Simulation summary

With PBE, we obtain for BaH2B2O3 (P31m) a unit cell volume (Z = 1) of 81.92 Å³ and a volume per atom of 10.24 Å³.
With PET-OMat-S (machine-learned potential), we obtain for NiPd2Cd4 (I4/mmm) a cell volume V (14 atoms) of 246.6 Å³.
Calculations on Nb4Mo (I4/m) with PBEsol yield a volume of the unit cell of 170.1 Å³ and a number of atoms in the cell of 10.
Calculations on Gd2O3 (P-1) with r2SCAN yield a cell volume (60 atoms) of 866.4 Å³.
With r2SCAN, we obtain for high-temperature BaSiO3 a volume of the conventional unit cell of 321.6 Å³ and a number of formula units Z of 4.
With r2SCAN+D4, we obtain for Bi2AlI5 (P21/m) a cell volume of 696.5 Å³, a number of formula units Z of 2 and a volume per atom of 43.53 Å³.
Calculations on MnCo2Pd (P4mm) with LDA (remark: doubtful: it relaxed to a cell whose proportions differ from the given one's by over 8%) yield a volume of the conventional unit cell (Z = 1) of 44.29 Å³.
With SevenNet-0 (machine-learned potential), we obtain for Pb2Hg3SeTe4 (Immm) a cell volume V of 620.4 Å³, a number of formula units Z of 2 and a volume per atom of 31.02 Å³.
Calculations on Ti4IrAu (P4/mmm) with PBEsol yield a cell volume V (6 atoms) of 94.67 Å³.
Calculations on RbBiF4 (I41/amd) with r2SCAN yield a volume of the conventional unit cell of 417.1 Å³, a number of atoms in the cell of 24 and a volume per atom of 17.38 Å³.
Calculations on Cs2BaMg2S4 (C2/m) with r2SCAN yield a unit cell volume of 572.1 Å³ and a number of atoms in the cell of 18.
With r2SCAN, we obtain for Ag2CuSnTe4 (Ama2) a unit-cell volume of 987.4 Å³ and a number of atoms in the cell of 32.
Calculations on CaB2C6 (Fmm2) with r2SCAN yield a unit cell volume of 410.4 Å³ and a number of formula units Z of 4.
Calculations on YScPt2 (P4/mmm) with PET-MAD-S 1.6 (machine-learned potential) yield a volume of the conventional unit cell of 77.50 Å³ and a number of formula units Z of 1.
Calculations on Ir2AgRu4 (Imm2) with SevenNet-0 (machine-learned potential) (remark: doubtful: it relaxed to a cell whose proportions differ from the given one's by over 8%) yield a unit cell volume of 209.9 Å³ and a number of formula units Z of 2.
With rSCAN, we obtain for half-Heusler NbFeSb a cell volume V (Z = 4) of 207.4 Å³ and a volume per atom of 17.28 Å³.
Calculations on NaF3 (R-3m) with vdW-DF2 yield a unit cell volume (hexagonal axes) of 194.5 Å³ and a number of formula units Z of 3.
Calculations on Mo5Si2 (P-1) with r2SCAN yield a cell volume (Z = 6) of 611.1 Å³.
With PET-OMat (a learned potential that was trained on PBE), at its own relaxed structure and not DFT's, we obtain for Th2S3 (Pnma) a unit cell volume (20 atoms) of 466.8 Å³ and a volume per atom of 23.34 Å³.
With r2SCAN, we obtain for pyrite-type SiAs2 (Pa-3) a unit-cell volume of 222.1 Å³ and a number of atoms in the cell of 12.
Calculations on CdSn3Te4 (P-43m) with SevenNet-l3i5 (machine-learned potential) yield a cell volume (8 atoms) of 361.4 Å³.
Calculations on Mg2Hg2SeS3 (Fmm2) with PET-OMat-S+D3(BJ) (machine-learned potential) yield a unit cell volume (32 atoms) of 794.5 Å³ and a volume per atom of 24.83 Å³.
Calculations on PbCdSn2Se4 (P2/m) with HISS yield a cell volume V (Z = 1) of 211.8 Å³.
With HSE06, we obtain for MnPd5 (P-62m) (remark: not the ground state) a conventional cell volume (Z = 1) of 90.73 Å³.
With PET-OMAD-S (machine-learned potential), we obtain for Sc6AlSn (P4/mmm) a unit cell volume of 171.3 Å³ and a number of formula units Z of 1.
Calculations on In2Ga2SSe3 (P3m1) with PBE+D3(BJ) yield a unit-cell volume of 207.7 Å³ and a number of formula units Z of 1.
With PET-OMat-S (machine-learned potential), we obtain for V4Fe5Al (P4/mmm) a cell volume (Z = 1) of 118.3 Å³.
Calculations on Zn2TeSe (C2) with PBEsol yield a cell volume of 200.9 Å³ and a number of formula units Z of 2.
Calculations on Ti2ReIn (Fm-3m) with r2SCAN yield a unit cell volume (Z = 4) of 266.1 Å³.
Calculations on Bi3SbSe3Te3 (Cm) with SevenNet-l3i5 (machine-learned potential) yield a volume of the conventional unit cell of 660.5 Å³ and a number of formula units Z of 2.
With PBEsol, we obtain for ScHfRuCo (P4mm) a unit cell volume of 62.38 Å³ and a number of atoms in the cell of 4.
With r2SCAN, we obtain for CeN (Fm-3m) a volume of the conventional unit cell of 131.7 Å³ and a number of atoms in the cell of 8.